Q: What does r2SCAN give for Pt3Ni7 in C2/m, no. 12?
A: The bulk resistivity times mean free path along the axis where the product is largest is 8.63 ×10⁻¹⁶ Ω m² and the spin polarisation of the current is 35 %.

Q: What does r²SCAN+rVV10 give for C3H12F3N in Pnma, no. 62?
A: The number of electrons in occupied 2p states per F atom is 5.6 and the occupied F 2p band centre relative to the VBM is -1.28 eV.

Q: What does HSE06 + SOC give for holes in BaTiGeO5 in C2/c?
A: The max. power factor/τ (T = 300 K) is 22 ×10¹⁰ W/(m K² s), the max. power factor/τ (T = 600 K) is 26 ×10¹⁰ W/(m K² s) and the max. power factor/τ (T = 900 K) is 26 ×10¹⁰ W/(m K² s).

Q: What does HSE06 + SOC give for SnTiS4 in C2/m, no. 12?
A: The electron effective mass along the lightest direction is 0.26 m0, the me* (heaviest direction) is 3.9 m0, the electron density-of-states effective mass is 1.2 m0, the NC (300 K) is 3.1e+19 cm^-3, the effective mass (holes) is 0.74 m0 and the smallest principal hole effective mass is 0.30 m0.

Q: What does r2SCAN give for PtRh5Mg6 in Immm, no. 71?
A: The avg. Bader charge (Mg) is 1.59 e, the avg. Bader charge (Rh) is -1.54 e and the avg. Bader charge (Pt) is -1.87 e.

Task: estimate the r²SCAN+U result for Mn2MgGe4O12 in C2, no. 5.
Answer: Curie–Weiss temperature 12 K

Task: estimate the r²SCAN+rVV10 result for a film of PtTe2(0001) on PbS(100).
Answer: shortest interatomic distance across the interface 3.46 Å and potential step due to the interface dipole 0.25 eV

Task: estimate the r2SCAN result for double perovskite NbLuBa2O6.
Answer: mean atomic volume 14.7 Å3/atom